First-principles data

Task: estimate the PET-OMat-S (machine-learned potential) result for CrIr5 (P-62m).
Answer: bulk modulus 329 GPa

Task: estimate the r²SCAN result for rhombohedral CsBrF6 (R-3m).
Answer: bulk modulus 14 GPa

Task: estimate the r²SCAN+rVV10 result for monoclinic NbZr2Te6 (C2/m).
Answer: bulk modulus 28 GPa

Q: What does r²SCAN give for trigonal ZnBa3Te2O9 (P-3m1)?
A: The bulk modulus is 128 GPa.

Q: What does r²SCAN give for monoclinic Na3B3O8H4 (Cc)?
A: The bulk modulus is 48 GPa.

Task: estimate the GGA-PBEsol result for tetragonal Be2Pt2Mg (P4_2/mnm).
Answer: bulk modulus 163 GPa

Q: What does r²SCAN+rVV10 give for monoclinic La6SbSe3S2 (C2/m)?
A: The bulk modulus is 74 GPa.

Task: estimate the r²SCAN+rVV10 result for tetragonal AgSrTeF (P4/nmm).
Answer: bulk modulus 55 GPa

Task: estimate the r²SCAN result for tetragonal Al3Zn4MgLa2 (P-4m2).
Answer: bulk modulus 70 GPa

Q: What does r²SCAN give for tetragonal Rh3MgSc2 (P4/mmm)?
A: The bulk modulus is 141 GPa.

Task: estimate the r²SCAN result for rhombohedral Zr5CN4 (R-3m).
Answer: bulk modulus 255 GPa

Task: estimate the r²SCAN result for rhombohedral AgSr2O2F (R-3m).
Answer: bulk modulus 60 GPa